Computed values

Within r2SCAN+rVV10, the SiO2 (001) [P41212]/ZrN (100) interface (remark: this method missed its lab check) is found to have a total (electronic + ionic) dielectric constant of the film's bulk phase along the interface normal of 3.85 and an optical dielectric constant of the film's bulk crystal along the film normal of 2.24.